First-principles data

[DFT (r2SCAN)] rutile SnO2 (P42/mnm), Ga on Sn's site next to a vacancy of O: pair binding energy (Ga_Sn^{-1} + V_O^{+2} → (Ga_Sn-V_O)^{+1}, energy released on pairing) = 1.48 eV
[hybrid DFT (HSE06)] anatase (TiO2), defect pair of a magnesium atom occupying a titanium lattice site and an yttrium atom occupying a titanium lattice site: pair binding energy (Mg_Ti^{0} + Y_Ti^{-1} → (Mg_Ti-Y_Ti)^{-1}, energy released on pairing) = 0.52 eV, pair binding energy (Mg_Ti^{-2} + Y_Ti^{-1} → (Mg_Ti-Y_Ti)^{-3}, energy released on pairing) = -0.16 eV
[hybrid DFT (HSE06)] wurtzite GaN, defect pair of a carbon atom occupying a nitrogen lattice site and a silicon atom occupying a gallium lattice site: pair binding energy (Fermi energy at mid-gap, energy released on pairing) = 0.76 eV, pair binding energy (Fermi energy at the conduction band edge, energy released on pairing) = 0.76 eV, pair binding energy (neutral pair from neutral constituents, energy released on pairing) = 3.17 eV
[PBE0] β-Ga2O3, defect pair of an iron atom occupying a gallium lattice site and a sulfur atom occupying an oxygen lattice site: pair binding energy (Fe_Ga^{0} + S_O^{+2} → (Fe_Ga-S_O)^{+2}, energy released on pairing) = 0.07 eV, pair binding energy (Fe_Ga^{0} + S_O^{0} → (Fe_Ga-S_O)^{0}, energy released on pairing) = 0.00 eV, pair binding energy (Fe_Ga^{-1} + S_O^{0} → (Fe_Ga-S_O)^{-1}, energy released on pairing) = 0.18 eV
[hybrid DFT (HSE06)] alpha-quartz SiO2 (P3221), C on O's site next to Mg on Si's site (remark: the host may rearrange around Mg_Si(0)): pair binding energy (neutral pair from neutral constituents, energy released on pairing) = 5.00 eV
[hybrid DFT (HSE06)] HfZrO4 (Pc), Al on Zr's site next to Sc on Hf's site, an ordered alloy (remark: Al_Zr–Sc_Hf can rearrange into a lower defect): pair binding energy (Al_Zr^{-1} + Sc_Hf^{-1} → (Al_Zr-Sc_Hf)^{-2}, energy released on pairing) = -0.07 eV
[hybrid DFT (HSE06)] MgO (Fm-3m), Sc on Mg's site next to Sc on Mg's site: pair binding energy (Fermi energy at the valence band edge, energy released on pairing) = -0.49 eV, pair binding energy (Fermi energy at mid-gap, energy released on pairing) = -0.49 eV, pair binding energy (Fermi energy at the conduction band edge, energy released on pairing) = 0.87 eV, pair binding energy (neutral pair from neutral constituents, energy released on pairing) = 0.87 eV
[hybrid DFT (HSE06)] beta-Si3N4, defect pair of a carbon atom occupying a silicon lattice site and a nitrogen monovacancy (remark: C_Si–v_N(-3) can rearrange into a lower defect; C_Si–v_N can rearrange into a lower defect; C_Si(-4) can rearrange into a lower defect; some electrons of C_Si(-4) may be the host's own; C_Si(-4) may not be converged): pair binding energy (Fermi energy at the conduction band edge, energy released on pairing) = -0.20 eV
[hybrid DFT (HSE06)] monoclinic InGaZnO4 (indium gallium zinc oxide) (P2/m), defect pair of a zinc monovacancy and a zinc monovacancy, ordered alloy (remark: v_Zn–v_Zn(-4) may not be converged; v_Zn–v_Zn can rearrange into a lower defect): pair binding energy (Fermi energy at the conduction band edge, energy released on pairing) = -1.26 eV
[PBE0] monoclinic HfO2 (P21/c), C on O's site next to In on Hf's site (remark: the host may rearrange around C_O–In_Hf(+5); the host may rearrange around C_O(+6); C_O(+6) may not be converged): pair binding energy (C_O^{+6} + In_Hf^{-1} → (C_O-In_Hf)^{+5}, energy released on pairing) = 1.97 eV
[DFT (r2SCAN)] ZB GaAs, defect pair of a magnesium atom occupying a gallium lattice site and a magnesium atom occupying a gallium lattice site: pair binding energy (Mg_Ga^{-1} + Mg_Ga^{-1} → (Mg_Ga-Mg_Ga)^{-2}, energy released on pairing) = -0.28 eV
[hybrid DFT (HSE06)] sapphire (Al2O3), defect pair of a carbon atom occupying an aluminum lattice site and an aluminum monovacancy (remark: the host may rearrange around v_Al(+1); v_Al can rearrange into a lower defect): pair binding energy (C_Al^{+1} + V_Al^{+1} → (C_Al-V_Al)^{+2}, energy released on pairing) = 1.24 eV
[PBE0] tetragonal HfSiO4 (I4_1/amd), defect pair of a boron atom occupying a silicon lattice site and an oxygen monovacancy: pair binding energy (B_Si^{0} + V_O^{+2} → (B_Si-V_O)^{+2}, energy released on pairing) = 1.99 eV, pair binding energy (B_Si^{-1} + V_O^{+2} → (B_Si-V_O)^{+1}, energy released on pairing) = 3.02 eV, pair binding energy (B_Si^{-1} + V_O^{+1} → (B_Si-V_O)^{0}, energy released on pairing) = 1.76 eV, pair binding energy (B_Si^{-1} + V_O^{0} → (B_Si-V_O)^{-1}, energy released on pairing) = -0.81 eV
[hybrid DFT (HSE06)] monoclinic ZrO2 (P2_1/c), defect pair of an aluminum atom occupying a zirconium lattice site and an yttrium atom occupying a zirconium lattice site (remark: the host may rearrange around Al_Zr–Y_Zr(0); the host may rearrange around Al_Zr(+1)): pair binding energy (Al_Zr^{+1} + Y_Zr^{-1} → (Al_Zr-Y_Zr)^{0}, energy released on pairing) = 1.70 eV
[PBE0] c-In2O3, defect pair of an indium monovacancy and fluorine at an interstitial site (remark: v_In–F_i(0) can rearrange into a lower defect; the host may rearrange around v_In–F_i(0); v_In–F_i can rearrange into a lower defect; F_i can rearrange into a lower defect): pair binding energy (V_In^{0} + F_i^{0} → (V_In-F_i)^{0}, energy released on pairing) = 1.14 eV